Calculated properties

## HgZn3S2Se2 (space group No. 156)
PBEsol results
remark: doubtful
direction-averaged optical dielectric constant: 7.838
mean κ_lat (T = 300 K): 3.021 W/(m K)
κph(300 K) perpendicular to the c axis: 3.616 W/(m K)
κL along the c axis at 300 K: 1.830 W/(m K)
average lattice thermal conductivity of the isotopically pure crystal at 300 K: 3.090 W/(m K)
static refractive index n(0) averaged over directions: 2.800

## SrCa4S5 (space group C2/m)
MACE-MPA-0 (machine-learned potential) results
Voigt–Reuss–Hill shear modulus: 36.90 GPa
Young's modulus E in the Hill approximation: 90.61 GPa
VRH Poisson's ratio: 0.228
aggregate compressional wave velocity VP: 6.127 km/s
polycrystalline shear wave velocity: 3.638 km/s
ΘD (elastic): 414.0 K